Q: What does r2SCAN give for YWO4 (Cmmm, orthorhombic)?
A: The unit cell volume is 155.7 Å³, the number of atoms in the cell is 12 and the volume per atom is 12.98 Å³.

Q: What does r²SCAN+rVV10 give for SrCeF6 (Amm2)?
A: The volume of the unit cell (16 atoms) is 216.6 Å³.

Task: estimate the rMS-RPBEl result for face-centered cubic Ir.
Answer: cell volume (4 atoms) 55.94 Å³

Task: estimate the HSE06 result for CsTi2O3F3 (F-43m, cubic).
Answer: unit cell volume 1092 Å³ and number of atoms in the cell 72

Task: estimate the HSE06 result for ZrSnN2 (R3m, rhombohedral).
Answer: unit cell volume (hexagonal axes) 199.7 Å³ and number of formula units Z 3

Q: What does r²SCANh give for Sr12HgCo5Si12O42 (P1, triclinic)?
A: The volume of the unit cell (72 atoms) is 1008 Å³.

Q: What does PBE give for ScTaC2 (R-3m)?
A: The unit-cell volume (hexagonal axes) is 140.9 Å³ and the number of atoms in the cell is 12.

Task: estimate the MACE-MPA-0 (machine-learned potential) result for TiB (Cmcm, orthorhombic).
Answer: volume of the unit cell 84.08 Å³ and number of atoms in the cell 8

Q: What does PBEsol+SOC give for CaPtAs (P-6m2, hexagonal)?
A: The volume of the conventional unit cell (3 atoms) is 62.45 Å³ and the volume per atom is 20.82 Å³.

Q: What does r2SCAN give for GdBrF2 (R-3m)?
A: The unit cell volume (hexagonal axes) is 450.2 Å³ and the number of formula units Z is 6.

Q: What does RPBE give for pyrite-type MnSe2?
A: The unit cell volume is 271.0 Å³ and the number of atoms in the cell is 12.

Task: estimate the SOGGA result for ZrVCu2Pb4 (P4mm).
Answer: unit cell volume (Z = 1) 162.3 Å³

Task: estimate the PBEsol result for Ag4Al3 (Cm, monoclinic).
Answer: unit-cell volume 228.4 Å³, number of formula units Z 2 and volume per atom 16.32 Å³

Q: What does PBE give for NaMn2InS4 (I-42m, tetragonal)?
A: The volume of the unit cell (16 atoms) is 380.9 Å³.

Task: estimate the MACE-MPA-0 (machine-learned potential) result for bismite (Bi2O3).
Answer: volume of the conventional unit cell 344.7 Å³ and number of formula units Z 4

Task: estimate the PET-OMAD-S (machine-learned potential) result for PbZn2PBi (P4mm, tetragonal).
Answer: conventional cell volume (5 atoms) 123.4 Å³

Q: What does PET-OMat-S (machine-learned potential) give for Pb4SnS5 (R-3m)?
A: The volume of the conventional unit cell (hexagonal axes) is 798.6 Å³ and the number of formula units Z is 3.

Task: estimate the CAM-B3LYP result for RbNa2F3 (Immm, orthorhombic).
Answer: unit cell volume 192.4 Å³ and number of formula units Z 2

Q: What does r2SCAN give for TlZrS2 (P63/mmc, hexagonal)?
A: The volume of the conventional unit cell (8 atoms) is 209.0 Å³.

Task: estimate the r2SCAN result for Pt3In2Se2 (R-3m, rhombohedral).
Answer: conventional cell volume (hexagonal axes, Z = 3) 419.4 Å³

Q: What does MACE-MPA-0 (machine-learned potential) give for cubic double perovskite Sr2MgMoO6?
A: The volume of the conventional unit cell (40 atoms) is 512.4 Å³.

Task: estimate the r2SCAN result for Hf4Ru3Zn (P4/mmm, tetragonal).
Answer: unit cell volume 136.5 Å³ and number of formula units Z 1

Q: What does HSE06+D3 give for Bi2GeTe4 (R-3m, rhombohedral)?
A: The unit cell volume (hexagonal axes) is 638.0 Å³ and the number of formula units Z is 3.

Task: estimate the r²SCAN+SOC result for InTlBi2 (I-42d, tetragonal).
Answer: unit cell volume (16 atoms) 647.1 Å³

Task: estimate the PBEsol result for Mo6RuAlC4 (P-6m2).
Answer: conventional cell volume (12 atoms) 143.9 Å³

Q: What does LDA give for Rb2SeO2F4 (I4/mmm, tetragonal)?
A: The unit cell volume is 276.2 Å³, the number of atoms in the cell is 18 and the volume per atom is 15.35 Å³.

Task: estimate the GFN1-xTB (tight binding) result for GaAl4P5 (Imm2, orthorhombic).
Answer: conventional cell volume 432.4 Å³ and number of formula units Z 2

Q: What does PET-MAD-S 1.6 (machine-learned potential) give for SnGe (P63/mmc, hexagonal)?
A: The cell volume is 98.17 Å³ and the number of formula units Z is 2.

Q: What does PBEsol give for MgGeSi2P4 (I-4, tetragonal)?
A: The unit cell volume (16 atoms) is 320.5 Å³ and the volume per atom is 20.03 Å³.

Q: What does PBEsol give for ScGe2NbO8 (I-4)?
A: The cell volume (Z = 2) is 239.1 Å³ and the volume per atom is 9.963 Å³.

Q: What does PET-MAD-S 1.6 (machine-learned potential) give for NbP2 (C2/m, monoclinic)?
A: The unit cell volume is 193.3 Å³ and the number of formula units Z is 4.

Task: estimate the r2SCAN result for Mg3BeO4 (Cm).
Answer: unit cell volume (Z = 2) 167.2 Å³